Calculated properties

formula & symmetry & theory & reflectivity (450 nm) [%] & reflectivity (550 nm) [%] & reflectivity (633 nm) [%] & reflectivity (650 nm) [%] \\
\hline
La4PTe3 & I4/mmm & r²SCAN+rVV10 & 21 & 21 & 15 & 13 \\
TiNb5 & Cmmm & DFT-r2SCAN & 55 & 52 & 56 & 58 \\